Calculations on SrPdBr6 (R-3m) with DFT-PBEsol yield a unit cell volume (hexagonal axes, Z = 3) of 766.6 Å³ and a volume per atom of 31.94 Å³.